{"compound": "Ag2SnSbSe4", "space_group": "P2/m", "system": "-3.6% biaxial strain in the (001) plane", "method": "r2SCAN", "density of states within about 0.2 eV of the Fermi energy [states/eV per atom]": 0.191, "strain-induced change in total energy [meV/atom]": 17.41, "avg. in-plane stress (+ = tension) [GPa]": -3.431}
{"compound": "SnS", "space_group": "Cmc21", "method": "r²SCAN+rVV10", "remark": "without LO-TO splitting", "maximum zone-center phonon frequency (no LO-TO splitting) [1/cm]": 237}
{"compound": "ScAsO3", "space_group": "C2/c", "system": "at 300 kelvin", "method": "r2SCAN", "heat-carrier mean free path (median) [nm]": 51, "κ-weighted median phonon speed [km/s]": 3.0, "median relaxation time of heat-carrying phonons [ps]": 13}
{"compound": "Cu2(PO4)F", "space_group": "C2/c", "system": "Cu vacancy (V_Cu) diffusion, ion charge: 2, path: the easiest", "method": "r²SCAN on a learned potential's paths", "E_mig [eV]": 0.95}